DFT-PBE predicts that ordered PbZr0.5Ti0.5O3 (#25) has a volume of the unit cell of 143.4 Å³ and a number of atoms in the cell of 10.